Calculated properties

r²SCAN gives the tetragonal Cu<sub>2</sub>Ho<sub>2</sub>In(201) surface [P4/mbm, #127] (outermost layer Cu, subsurface Ho) a work function of 3.52 eV.

r²SCAN gives the tetragonal CuGdSb<sub>2</sub>(112) surface [P4/nmm, #129] a work function of 4.37 eV.

r²SCAN predicts that the orthorhombic Hf<sub>3</sub>NiPt<sub>2</sub>(110) surface [Cmcm, #63] (spin-paired calculation) has a work function of 4.21 eV.

r²SCAN gives the antiperovskite CInLa<sub>3</sub>(110) surface (outermost layer a half layer of La, subsurface LaInC) a work function of 2.08 eV.

r²SCAN+rVV10 predicts that the monoclinic NiPt<sub>2</sub>Y<sub>3</sub>(001) surface [P2<sub>1</sub>/m, #11] (film thickness 10.5 Å) has a work function of 2.58 eV.

r²SCAN predicts that the hexagonal Al<sub>9</sub>Fe<sub>3</sub>Si(10-11) surface [P6<sub>3</sub>/mmc, #194] (outermost layer Al, subsurface 2 Al) has a work function of 4.38 eV.

r²SCAN predicts that the (210) surface of Ba3In [Pnma] has a work function of 2.26 eV.

r²SCAN predicts that the tetragonal Ca<sub>4</sub>LaSe<sub>5</sub>(100) surface [I4/mmm, #139] (film thickness 8.3 Å) has a work function of 2.40 eV.

r²SCAN gives the hexagonal Au<sub>2</sub>Th(10-10) surface [P6/mmm, #191] (outermost layer Th, subsurface Au) a work function of 2.66 eV.

r²SCAN predicts that the orthorhombic GeLaPdSn(001) surface [Cmcm, #63] (outermost layer GeLaPdSn, subsurface GeLaPdSn) has a work function of 3.97 eV.

r²SCAN predicts that the tetragonal HfN<sub>2</sub>Ti(110) surface [P4/mmm, #123] has a work function of 2.29 eV.

HSEsol predicts that the trigonal AgIn<sub>2</sub>Ni<sub>2</sub>(11-20) surface [P3m1, #156] (film thickness 4.3 Å) has a work function of 4.31 eV.